Computed values

r2SCAN run on rock-salt LiCl (Fm-3m) finished: ρ = 2.11 g/cm3, decomposition energy ΔE_d (compound minus competing phases) = -2017 meV atom⁻¹, atomization energy per atom = 3.51 eV per atom [experiment: density = 2.068 g/cm³ (rock salt, 295 K, X-ray density), cohesive energy = 689.66 kJ/mol (298.15 K, atomisation enthalpy at 298 K)]
r²SCAN with HSE06 band edges run on Cd3MgO4 (P-43m), lithium incorporated on the cadmium sublattice (Li_{Cd}), growth conditions giving the lowest defect formation energy finished: defect formation energy E^f for a mid-gap Fermi level = 1.52 eV
r²SCAN+U run on Nb3VO8 (Cm) finished: bulk-to-shear modulus ratio = 2.81, speed of longitudinal sound waves = 6.86 km s⁻¹, transverse sound velocity = 3.37 km s⁻¹, average sound speed v_avg = 3.78 km s⁻¹, Debye temperature θ_D = 475 K, minimum phonon thermal conductivity = 1.3 W/m·K
r2SCAN run on Ba3MgSr4 (P4/mmm) finished: Sr–Mg nearest-neighbor distance = 3.65 Å, first-neighbor distance r(Sr–Sr) = 4.16 Å, first-neighbor distance r(Ba–Ba) = 4.25 Å
HSE06 run on Cs2F6NaZn (Fm-3m), pressure: 4 GPa finished: wavenumber of the lowest-lying optical phonon at the Brillouin zone centre (negative if imaginary) = -271.2 cm^-1
r²SCAN+rVV10 run on Cl4CsKRb2 (P2/m) finished: electric field gradient V_zz at Cs = -2.85 ×10²¹ V/m², EFG asymmetry (Cs) = 0.21, Cs NQCC (absolute value) = 0.236 MHz, highest ν_NQR(Cs) = 0.050 MHz, electric field gradient V_zz at K = 0.40 ×10²¹ V/m², EFG asymmetry (K) = 0.35
r²SCAN+rVV10 run on rhombohedral Sb2TeSe2 (0001) with a tetragonal PtS (100) overlayer finished: work of interfacial separation = 1.01 J/m^2, shortest interatomic distance across the interface = 2.66 Å
r2SCAN run on Al3LaPd2 (P6/mmm) finished: resistivity at 300 K with current parallel to a = 16 μΩ·cm, resistivity ρ_c at T = 300 K = 14 μΩ·cm